formula; space group; case; functional; remark; result
AgScTe2; R3m, #160; -; r2SCAN+rVV10 and r2SCAN; signs depend on the cell's orientation; "d15 19.3 pC/N; d22 -6.7 pC/N; d31 3.3 pC/N; d33 -4.2 pC/N"
BaPd2PtGa4; R-3m, #166; -; r2SCAN; -; worst-axis resistivity scaling figure of merit ρ_0 × λ 47.0 ×10⁻¹⁶ Ω m²
YRh2GeSi; I4mm, #107; -; r2SCAN; -; "interband contribution to ε_2 at 3 eV 11; interband contribution to ε_2 at 5 eV 7.3"
MgAl2Se4; R-3m; -; r2SCAN; -; E_form -1.14 eV per atom
Sr2V2O7; Cmcm, #63; -; r2SCAN; -; E_form -2.94 eV per atom
LiSO3Cl; C2/m, #12; -; r2SCAN+rVV10; -; "E_hull 0.0 meV atom⁻¹; crystal binding energy relative to isolated atoms 4.02 eV per atom; volumetric mass density 2.12 g/cm^3"
HoTeI; Pmmn, #59; -; r2SCAN+rVV10; -; "nearest-neighbour Ho–I distance 3.01 Å; nearest-neighbour Ho–Te distance 3.03 Å"
HfPd12Al3; P4/mmm, #123; -; r2SCAN; -; Fermi-level density of states g(E_F) in the presence of SOC 0.61 per eV per atom
In7AlAs8; F-43m; -; r2SCAN; -; "rate of change of band-gap energy with temperature at 300 K -0.27 meV/K; band gap ZPR -46 meV; ΔE_g at 300 K relative to the static-lattice gap -102 meV; ΔE_g (0 K → 300 K) -56 meV; mean ε_∞ 12.00"
Ba2Ca2Ni3C5; C2/m, #12; -; r2SCAN; -; E_form -0.20 eV per atom
InS; R-3m, #166; -; r2SCAN+rVV10 and r2SCAN; -; "electron Fröhlich coupling constant 0.370; electron polaron binding energy 14 meV; effective mass of the electron polaron 0.19 m₀; valence-band Fröhlich constant 0.735; polaron binding energy for holes 29 meV; polaron-renormalised hole mass 0.45 m₀"
Hf3GeO8; P-43m, #215; -; r2SCAN; -; "average Hf Bader charge 2.75 e; average Ge Bader charge 2.50 e; average O Bader charge -1.34 e"
BaP; C2/m, #12; -; r2SCAN+rVV10; -; "bandgap pressure coefficient α_P -48.6 meV/GPa; computed ∂E_g/∂(ln V) 1.91 eV; computed direct band gap deformation potential ∂E_g,dir/∂ln V 1.91 eV; B 39.3 GPa"
La3Ni2Rh2Si4; Immm; -; r2SCAN; -; computed band gap 0.00 eV
Fe2AlO4; I-4m2, #119; -; r2SCAN+U; -; atomic volume 10.2 Å³/atom
Ca23Ge4AsO32; P1, #1; -; HSE06; the magnetic order is undecided; "maximum local magnetic moment 0.14 Bohr magnetons; magnetisation μ_0M 0.01 T"
SrCa2PbTeSe3; Pm; -; PBEsol; -; lowest zone-centre optic mode frequency (negative when imaginary) 40.09 cm⁻¹
AgZn4; Immm, #71; -; r2SCAN; -; bulk modulus B_0 94 GPa
SrN3I; P2_1/m, #11; -; r2SCAN+D3(BJ); -; static dielectric constant κ 11.8
HfVO4; C2/m, #12; -; r2SCAN+U; -; asymptotic Curie temperature 14 K
LiEuO2; Pnma, #62; -; r2SCAN shifted to the HSE06 gap; -; "photon energy at which the direct absorption coefficient reaches 1 μm⁻¹ 3.64 eV; computed optical absorption onset relative to E_g 0.35 eV; photon energy at which the direct absorption coefficient reaches 10 μm⁻¹ 3.77 eV; linear absorption coefficient (direct transitions, 589 nm) 0.00 per μm; theoretical maximum power conversion efficiency of a 0.5 μm thick solar cell from direct absorption 0.8 %"
BaCrS2; P4/nmm, #129; udud magnetic order; AM05; -; "largest on-site spin moment 3.057 Bohr magnetons; energy relative to the ferromagnetically initialized state -9.702 meV per Cr atom"
HoCr2O5; P21/c; -; r2SCAN+U; 4f levels left out; computed smallest valence-to-conduction band separation at the same k-point 0.81 eV
Ta2Pt9In; P4/mmm; -; r2SCAN; -; "Ta 5d PDOS per atom integrated over occupied states 3.7; E_F-referenced center of mass of the occupied Ta 5d partial DOS -4.74 eV; Pt 5d PDOS per atom integrated over occupied states 8.9; E_F-referenced center of mass of the occupied Pt 5d partial DOS -4.41 eV; In 5s PDOS per atom integrated over occupied states 1.2; E_F-referenced center of mass of the occupied In 5s partial DOS -7.10 eV"